Computed values

CsVH2Br8 (space group P-1); r2SCAN+rVV10 shifted to the HSE06 gap; n(589 nm) at 37° from the a axis: 2.23; RI at 589 nm (vibration direction 46° from b): 2.38; refractive index n for 589 nm light polarised almost normal to the a–b plane: 2.77
tetragonal V$_{8}$N(100) contact on tetragonal magnesium hydride (100); r2SCAN+rVV10 with HSE06 band edges (remark: this method failed a lab check: a barrier's change between two metals on one substrate); Schottky barrier to the conduction band: 1.16 eV; Schottky barrier to the valence band: 3.72 eV
GaAlP2 (space group I-42d); r2SCAN; G-modulus: 54.4 GPa; modulus of elasticity: 136 GPa; Poisson's ratio ν: 0.25; crystallographic density D$_{x}$: 3.23 g cm⁻³; hydrostatic bulk modulus: 89.2 GPa; universal anisotropic index: 0.47
copper nickel cobalt oxide CuNiCoO$_{4}$ (space group C2/m); r2SCAN+U; ρλ along the worst axis: 62.7 ×10⁻¹⁶ Ω m²; degree of spin polarization of the current: 100 %